DFT results

Task: estimate the r2SCAN+U result for Sr₆Ni₅O₁₅ [R32].
Answer: theoretical least direct gap 1.24 eV

Task: estimate the r2SCANh result for Bi10Ti12O39 [P3].
Answer: theoretical least direct gap 2.16 eV, theoretical band gap with spin-orbit coupling 1.86 eV, density 6.73 g/cm³ and energy above competing phases 81 meV/atom

Task: estimate the r²SCAN result for Pb₂ZrTiO₆ [P4mm].
Answer: theoretical least direct gap 2.54 eV and theoretical band gap with spin-orbit coupling 2.07 eV

Q: What does HSE give for TlBiS₂ [R3̄m]?
A: The theoretical least direct gap is 0.84 eV.
When it is measured, the band gap is 0.4 eV.

Q: What does HISS give for Rb₂AgVS₄ [Fddd] (at the r2SCAN+rVV10 geometry)?
A: The theoretical least direct gap is 2.85 eV.

Task: estimate the HSE result for LaC2IO6 [C2/c].
Answer: theoretical least direct gap 3.87 eV

Q: What does HSE give for Cd(NH₃)₄C₂O₄ [P1̄]?
A: The theoretical least direct gap is 5.06 eV and the theoretical band gap with spin-orbit coupling is 4.84 eV.

Task: estimate the r2SCAN+U result for Co₂FeF₆ [C2/m].
Answer: theoretical least direct gap 2.88 eV

Q: What does r2SCAN+rVV10 give for In3AsSe3 [Cm]?
A: The theoretical least direct gap is 0.47 eV.

Q: What does HSE give for C₁₆H₁₅CdClN₂O₂S [P1̄]?
A: The theoretical least direct gap is 2.69 eV and the theoretical band gap with spin-orbit coupling is 2.60 eV.

Q: What does HSE give for BaTm₂CoO₅ [Pnma] (remark: 4f levels left out)?
A: The theoretical least direct gap is 3.90 eV.

Q: What does HSE give for C16H17ClO [P-1]?
A: The theoretical least direct gap is 4.16 eV and the theoretical band gap with spin-orbit coupling is 4.07 eV.